First-principles data

formula & symmetry & theory & remark & B/G & longitudinal elastic wave velocity (v$_{l}$) [km s⁻¹] & transverse acoustic velocity [km s⁻¹] & average sound velocity [km s⁻¹] & θ$_{D}$ [K] & minimum lattice thermal conductivity κ$_{min}$ [W/m·K] \\
\hline
monoclinic PbCo$_{3}$P$_{4}$O$_{14}$ & P2$_{1}$/c & r²SCAN+U & - & 2.12 & 5.86 & 3.15 & 3.52 & 461 & 1.3 \\
CaO2 & C2/c & r²SCAN & - & 1.85 & 7.38 & 4.14 & 4.61 & 594 & 1.6 \\
C12H9ClFNO3 & P-1 & r²SCAN+rVV10 & - & 2.29 & 3.72 & 1.96 & 2.19 & 307 & 0.94 \\
tetragonal Bi$_{2}$PdRuHf$_{2}$ & I$\bar{4}$2d & r²SCAN & - & 2.49 & 4.02 & 2.05 & 2.30 & 244 & 0.58 \\
tetragonal Ag$_{4}$Mg$_{3}$Y & P4/mmm & r²SCAN & metallic, and in good metals electrons carry most of the heat & 2.41 & 4.15 & 2.15 & 2.40 & 265 & 0.64 \\
rhombohedral Rh$_{2}$Y$_{3}$ & R$\bar{3}$ & r²SCAN & metallic, and in good metals electrons carry most of the heat & 3.47 & 4.07 & 1.86 & 2.09 & 218 & 0.53 \\
Tb6NiBr10 & P-1 & r²SCAN+rVV10 & - & 1.58 & 2.73 & 1.60 & 1.77 & 169 & 0.34 \\
YBiSe & P4/nmm & r²SCAN+rVV10 & - & 1.81 & 3.96 & 2.23 & 2.48 & 248 & 0.53 \\